Computed values

Formula  Space group  Functional  Result
tetragonal AlLi2Se4Tl  I-4  PET-OMAD-S (machine-learned potential)  cell volume 396.2 Å³; number of atoms in the cell 16
tetragonal GaNaTe2  I-42d  r2SCAN meta-GGA  unit cell volume (16 atoms) 538.5 Å³
tetragonal F4PdYb  I4/mcm  r2SCAN meta-GGA  unit cell volume 327.4 Å³; number of atoms in the cell 24
Co2TaWO8  P2  r2SCAN+U  unit cell volume 130.6 Å³; number of formula units Z 1; volume per atom 10.88 Å³